DFT results

## SrHOBr (space group C2/m, monoclinic)
SevenNet-l3i5 (machine-learned potential) results
volume: 21.6 Å³ per atom

## Sr2Pd6SnB (space group R-3m, rhombohedral)
DFT-r2SCAN results
volume: 19.6 Å³ per atom

## MgAgInGa (space group R3m, rhombohedral)
DFT-r2SCAN results
volume: 20.9 Å³ per atom

## Cs2HgGeSe4 (space group I-42m, tetragonal)
PET-OMAD-S (machine-learned potential) results
volume: 31.3 Å³ per atom